Simulation summary

formula, symmetry, system, theory, remark, result
C2H10CeCl3O3, P-1, -, r2SCAN+rVV10, -, bulk over shear modulus 2.49; longitudinal sound speed 3.44 km/s; transverse sound speed 1.76 km/s; mean sound speed 1.97 km/s; Debye temperature 257 K; minimum lattice thermal conductivity 0.74 W/(m K)
Pd-Zn compound Pd2Zn3, R-3m, -, GGA-PBEsol, -, lowest optical phonon at the zone centre (negative if imaginary) 114.7 cm⁻¹
GeIn4STe6, P-3m1, -1% biaxial strain parallel to (0001), MS0, -, density of states within about 0.4 eV of the Fermi level 0.286 states/eV per atom
Ca2MgH6, P-3m1, -, r²SCAN, -, formation energy -0.49 eV per atom
AgO3P, R-3, -, DFT-LDA, without LO-TO splitting, highest zone-center phonon frequency 878 cm⁻¹
C16H6CuN8, P-1, -, HSE, -, computed band gap 0.16 eV
MoS2, P-6m2, -, r2SCAN+rVV10, -, computed layer band gap 1.77 eV; computed layer least direct gap 1.81 eV
RbK4Pu3O12 (rubidium potassium plutonium oxide), I4/m, -, r2SCAN+U, -, energy above hull 20 meV/atom; density 5.87 g/cm³
Pr-Pd-In compound PrPdIn, P-62m, -, r²SCAN, -, elastic constant (C11) 114 GPa; elastic constant (C12) 63.7 GPa; elastic constant (C13) 77.8 GPa; elastic constant (C33) 96.9 GPa; elastic constant (C44) 40.7 GPa
LiZnCl3 (lithium zinc chloride), C2/m, "neutral Cl self-interstitial (Cl_i), supercell size: 30 atoms", DFT-LDA, doubtful, net spin moment of the cell 1 μB; largest spin moment on one atom 0.405 μB
Cs2InP, Amm2, -, r2SCAN+rVV10 shifted to the HSE06 gap, -, refractive index at long wavelengths 2.88; electronic permittivity 8.31; refractive index at 589 nm 2.76; birefringence at long wavelengths 0.448; birefringence at 589 nm 1.223; onset of direct absorption at 1 per μm 0.74 eV
Y-Mg-Co compound Y2MgCo9, R3m, -, r2SCAN + SOC, -, magnetic anisotropy constant 3.11 MJ/m³; magnetic anisotropy energy 0.37 meV per magnetic atom; magnetic anisotropy field 8.4 T; magnetic hardness parameter 2.12; bound on the energy product 173 kJ/m³; spin magnetisation 0.93 T
Th3ZrC4 (thorium zirconium carbide), R-3m, (01-15) surface, r²SCAN, -, work function 2.53 eV
Li2O (lithium oxide), Fm-3m, Li monovacancy (V_Li), r2SCAN with HSE06 band edges, further charges may be stable, emission width at 300 K (electron capture at charge 0) 0.74 eV
Pd-Au compound PdAu5, Cmmm, -, r2SCAN+rVV10, -, formation energy -0.07 eV per atom
MoP (molybdenum phosphide), I4_1md, -, r²SCAN, -, vibrational free energy (50 K) 51 meV/atom; vibrational free energy (100 K) 50 meV/atom; vibrational free energy (200 K) 40 meV/atom; vibrational free energy (298 K) 22 meV/atom; vibrational free energy (600 K) -74 meV/atom; vibrational free energy (1000 K) -258 meV/atom
BeGeN4SiZn(100) slab, Pc, -, r²SCAN, -, surface energy 2.16 J/m²
F2Mo3O7, Cmcm, -, r²SCAN, -, width of the clear window above the lowest plasmon 1.04 eV; width of the hyperbolic range of photon energy 0.32 eV; chroma C* 25; lightness L* 52; redness a* 7; yellowness b* 24
CuMg4O5 (copper magnesium oxide), I4/mmm, -, r²SCAN, -, shear modulus 115 GPa; Young's modulus 283 GPa; Poisson ratio 0.23; density 4.30 g/cm³; hydrostatic bulk modulus 173 GPa; universal anisotropy index 0.19
beta-GaN, -, Ni in an interstitial position (Ni_i), "r2SCAN, against HSE06's band edges", -, "defect's donor level, below the conduction-band bottom 1.04 eV; defect's deepest level, from the nearer band edge 1.04 eV"
Cs2RbInP2, Ibam, "Mg on In's site, in the growth that favours it most", r2SCAN+rVV10 with HSE06 band edges, further charges may be stable, formation energy with Fermi level in mid gap 0.72 eV
CaFeB, P4/nmm, -, r2SCAN+rVV10, -, magnetisation 0.23 T; spin polarisation at Fermi level -79 %
PdSn3O8 (palladium tin oxide), R-3m, -, r2SCAN+U+rVV10, -, shear modulus 60 GPa; Young's modulus 148 GPa
Au2CuHfSc2Zn3, Amm2, -, r²SCAN, "metallic, and in good metals electrons carry most of the heat", bulk over shear modulus 3.08; longitudinal sound speed 4.14 km/s; transverse sound speed 1.97 km/s; mean sound speed 2.22 km/s; Debye temperature 255 K; minimum lattice thermal conductivity 0.67 W/(m K)
KCu2NbSe4 (potassium copper niobium selenide), Ama2, "antisite K on the Cu sublattice (K_Cu), 4b lattice site, (x, y, z) = (0.25, 0.39, 0.25), growth limit where this defect forms most easily", r2SCAN+rVV10 with HSE06 band edges, -, formation energy with Fermi level in mid gap 1.86 eV
Cs3MnF6 (cesium manganese fluoride), I4/mmm, -, r2SCAN+U, -, field gradient Vzz (Mn) -8.85 ×10²¹ V/m²; field gradient's asymmetry (Mn) 0.00; quadrupole coupling size (Mn) 70.6 MHz; highest NQR line (Mn) 21.2 MHz
SrO (strontium oxide), P6_3/mmc, -2% biaxial strain parallel to (11-20), HSE06+BSE, -, median energy of the optical transitions 8.005 eV
AgAt5Na4, R-3m, -, r2SCAN+rVV10, -, mean Bader basin volume (Na) 10.4 Å³; mean Bader basin volume (Ag) 22.6 Å³; mean Bader basin volume (At) 56.1 Å³
LuMn4Si2, P42/mnm, -, r²SCAN, -, formation energy -0.45 eV per atom
Sr-Mo-Fe compound SrMoFe, P4/nmm, -, r²SCAN, -, volume 26.3 Å³ per atom
SrPdSnGe2 (strontium palladium tin germanide), I4mm, -, r²SCAN, -, bulk modulus 74 GPa
ZrVAg, P4/nmm, at 7.5 GPa, SCAN, -, density of states within about 0.2 eV of the Fermi level 0.751 states/eV per atom